{"formula": "pyrite-type zinc peroxide", "xc": "RS-DDH", "calculated smallest direct gap [eV]": 5.262}